Calculated properties

[r2SCAN+rVV10] CoSeBr (Pmmn, no. 59) (remark: the magnetic order is undecided): net magnetic moment = 0.02 μB/formula unit
[r2SCAN] TiTaC2 (R-3m): total spin moment per formula unit = 0.00 μB